Simulation summary

Crystal, Method, Remark, "Constant-volume specific heat (harmonic approximation, 100 K) [J g⁻¹ K⁻¹]", "Constant-volume specific heat (harmonic approximation, 150 K) [J g⁻¹ K⁻¹]", "Constant-volume specific heat (harmonic approximation, 200 K) [J g⁻¹ K⁻¹]", "Constant-volume specific heat (harmonic approximation, 250 K) [J g⁻¹ K⁻¹]", "Constant-volume specific heat (harmonic approximation, 300 K) [J g⁻¹ K⁻¹]", "Constant-volume specific heat (harmonic approximation, 400 K) [J g⁻¹ K⁻¹]"
amorphous As7S73Te20, r²SCAN+rVV10, a learned potential made the glass, 0.273, 0.338, 0.377, 0.401, 0.417, 0.434